MgZnSe2 in I-42d, v_Mg
functional: r2SCAN+rVV10 with HSE06 band edges
remark: further charges may be stable
emission linewidth at 300 K for electron capture by the -1 charge state: 0.38 eV

Sr2YTaO6 (strontium yttrium tantalate) in P21/c, Ni_Ta
functional: r2SCAN with HSE06 band edges
remark: further charges may be stable
free-to-bound emission linewidth at 300 K (hole capture in charge state -2): 0.64 eV

half-Heusler ZrRhSb, C_Sb
functional: r2SCAN with HSE06 band edges
remark: further charges may be stable
emission linewidth at 300 K for electron capture by the 0 charge state: 0.33 eV

LiInMo3O8 in P3m1, v_O, crystallographic site 3d, (x, y, z) = (0.16, 0.84, 0.78)
functional: r2SCAN with HSE06 band edges
emission linewidth at 300 K for electron capture by the +1 charge state: 0.52 eV

wolframite indium niobate, v_Nb
functional: r2SCAN with HSE06 band edges
remark: further charges may be stable
emission linewidth at 300 K for electron capture by the -4 charge state: 0.67 eV

Sr2CaP2 in Ibam, Eu_Ca
functional: r2SCAN+rVV10 with HSE06 band edges
emission linewidth at 300 K for electron capture by the +1 charge state: 0.28 eV

Ca2BiVO6 in Cmc21, Va_O, 8b site (0.15, 0.5, 0.75)
functional: r2SCAN with HSE06 band edges
remark: further charges may be stable
free-to-bound emission linewidth at 300 K (hole capture in charge state 0): 0.55 eV

B3 beryllium selenide, vanadium-for-beryllium substitution
functional: r2SCAN with HSE06 band edges
emission linewidth at 300 K for electron capture by the +1 charge state: 0.34 eV